Experimentally, B2O3 (phase not stated) has a mean surface energy of 0.096 J/m² (solid). Calculations on β-B2O3(310) surface [#36] with r2SCAN yield a surface energy σ of 0.82 J m⁻².

With r2SCAN, we obtain for TaNiRuB2(125) surface [#44] (NSP calculation) a surface energy σ of 3.08 J m⁻².

With r²SCAN+rVV10, we obtain for ordered CdTe0.5S0.5(112) surface [#115] a surface energy σ of 0.40 J m⁻².

Calculations on La5Zn2O2(100) surface [#46] with r²SCAN+rVV10 yield a surface energy σ of 0.92 J m⁻².